{"compound": "monoclinic Sn3Zr2Se10", "space_group": "C2/m", "method": "rev-vdW-DF2", "unit-cell volume (Z = 2) [Å³]": 783.3}
{"compound": "orthorhombic BiCdNa", "space_group": "Pnma", "method": "r2SCAN+rVV10", "cell volume V [Å³]": 337.6, "number of atoms in the cell": 12}
{"compound": "tetragonal CaBaTe2", "space_group": "P4/mmm", "method": "LDA", "volume of the unit cell (4 atoms) [Å³]": 144.7}
{"compound": "monoclinic TiHfMg2N4", "space_group": "P2/m", "method": "MACE-MPA-0 (machine-learned potential)", "cell volume (8 atoms) [Å³]": 84.92}
{"compound": "trigonal Na4PNI2", "space_group": "P3m1", "method": "PBE", "unit-cell volume [Å³]": 215.4, "number of formula units Z": 1}
{"compound": "cubic Ni2SiO4", "space_group": "Fd-3m", "method": "vdW-DF2", "volume of the conventional unit cell (Z = 8) [Å³]": 565.6}
{"compound": "tetragonal NbLuO4", "space_group": "P-4m2", "method": "r2SCAN", "unit cell volume (Z = 1) [Å³]": 67.29}
{"compound": "Na8Sr3MgNi4F24", "space_group": "P1", "method": "r2SCAN", "cell volume (Z = 1) [Å³]": 501.6}
{"compound": "tetragonal AgScY2", "space_group": "P4mm", "method": "HSE06", "unit cell volume (4 atoms) [Å³]": 109.1}
{"compound": "tetragonal PdCoMn", "space_group": "I4mm", "method": "PBEsol", "unit cell volume [Å³]": 74.80, "number of atoms in the cell": 6}
{"compound": "HgTeSe2", "space_group": "C2/m", "method": "r2SCAN+D3(BJ)", "unit cell volume [Å³]": 220.0, "number of atoms in the cell": 8}
{"compound": "tetragonal W5Ti4Al", "space_group": "P4/mmm", "method": "HSE06", "volume of the unit cell [Å³]": 157.4, "number of atoms in the cell": 10, "volume per atom [Å³]": 15.74}